When FeGaIrTi (#216) is calculated with DFT (r2SCAN), the isochoric heat capacity (50 K) is 16.0 J/(mol K), the isochoric heat capacity (100 K) is 51.6 J/(mol K), the isochoric heat capacity (200 K) is 82.4 J/(mol K), the isochoric heat capacity (298 K) is 91.2 J/(mol K), the isochoric heat capacity (600 K) is 97.6 J/(mol K) and the isochoric heat capacity (1000 K) is 98.8 J/(mol K).
We ran DFT (r2SCAN) on orthorhombic Eu₂O₅Ti and found that its isochoric heat capacity (50 K) is 25.6 J/(mol K), its isochoric heat capacity (100 K) is 68.8 J/(mol K), its isochoric heat capacity (200 K) is 128.8 J/(mol K), its isochoric heat capacity (298 K) is 158.4 J/(mol K), its isochoric heat capacity (600 K) is 187.2 J/(mol K) and its isochoric heat capacity (1000 K) is 194.4 J/(mol K).